| Crystal | Symmetry | Method | Result |
|---|---|---|---|
| O8 Ti1 W2 | C2/m, monoclinic | optB86b-vdW | unit cell volume (Z = 2) 302.3 Å³ |
| Al7 Nb6 | R3̄m, rhombohedral | r²SCAN | unit cell volume (hexagonal axes) 634.1 Å³; number of formula units Z 3 |
| SrNi2Ge2 | I4/mmm | LDA | unit cell volume (Z = 2) 166.7 Å³ |
| K1 N9 O2 Zr10 | R3̄m, rhombohedral | r²SCAN | unit cell volume (hexagonal axes, Z = 3) 821.7 Å³ |
| Hg1 Pb2 Sn1 Te4 | P4mm, tetragonal | GGA-PBEsol | unit cell volume 249.9 Å³; number of formula units Z 1; volume per atom 31.24 Å³ |
| SrLa5BiSe7 | P1 | r²SCAN | unit cell volume (Z = 1) 396.2 Å³ |
| Cu3 Ge5 La2 | Ibam, orthorhombic | r²SCAN | unit cell volume 750.8 Å³; number of formula units Z 4 |
| In1 Mn1 Pd2 | I4/mmm, tetragonal | GGA-PBE | unit cell volume 132.0 Å³; number of atoms in the cell 8; volume per atom 16.50 Å³ |